Simulation summary

- double perovskite Cs2NaSbCl6 [Fm-3m, No. 225], neutral Li at an interstitial site, 30 atoms per supercell: DFT (PBEsol) total spin moment ms of the cell 1 Bohr magnetons, largest atomic spin magnetic moment 0.353 Bohr magnetons
- Co8Si [I4/mmm, No. 139], double counting: fixed, bands: pbesol, kelvin: 600: PBEsol+DMFT at 600 K with a fixed double counting proportion of states on the magnetic ions at the poorer edge of the DMFT band gap, defined as 0 if the gap is absent or set by a broad band 0.00 %, average long-lived magnetic moment of the Co atoms from DMFT 0.64 Bohr magnetons